We ran SevenNet-l3i5 (machine-learned potential) on LaBiO4 (C2/c) and found that its compression modulus is 106 GPa.
When Ca3Ti2O7 (I4/mmm) is calculated with r²SCAN, the E_f is -3.37 eV/atom. Experimentally, Ca3Ti2O7 (Cmc21) has a formation enthalpy of -3999.1 kJ/mol (298 K).